r2SCAN+rVV10 gives Rb$_{2}$BeGeCl$_{6}$ [R3m] an atomic volume of 28 Å³/atom.